{"compound": "Co₃InSnS₂", "space_group": "R3̄m, #166", "method": "r2SCAN+rVV10", "ε_s": 50.5}
{"compound": "4H-SiC", "system": "uniaxial strain ε = +3% along [0001]", "observed": "unstrained SiC (4H, P63mc): static permittivity 9.7 (300 K)", "method": "PBE", "ε_s": 10.7}
{"compound": "ordered Cd₀.₅Mg₀.₅Te", "space_group": "P3m1, #156", "system": "biaxial ε_∥ = -1.6%, (0001) plane", "method": "PBEsol", "ε_s": 9.3}
{"compound": "B2 NaCl", "observed": "NaCl (Fm-3m): static permittivity 6.12 (298 K, DC)", "method": "r²SCAN", "ε_s": 15.3}
{"compound": "ordered Sc₀.₅Al₀.₅N", "space_group": "R3̄m, #166", "method": "PBEsol", "ε_s": 31.4}
{"compound": "Na₃B₇O₁₂", "space_group": "P1̄, #2", "method": "r²SCAN", "ε_s": 5.0}
{"compound": "SbSeI", "space_group": "C2/m, #12", "method": "r²SCAN", "ε_s": 40.4}
{"compound": "CsNa₂AsS₄", "space_group": "I4̄2m, #121", "method": "r2SCAN+rVV10", "ε_s": 6.6}